Computed values

Q: What does r²SCAN give for Fr2LiMnH6 (space group P-3m1)?
A: The electron density-of-states effective mass is 1.7 mₑ, the effective DOS Nc (T = 300 K) is 5.6e+19 per cm³, the E(next same-spin CB) − E(lowest CB) is 0.08 eV, the hole DOS effective mass is 25 mₑ, the valence band effective density of states Nv at 300 K is 3.1e+21 per cm³ and the ΔE to next VB (same spin) is 1.35 eV.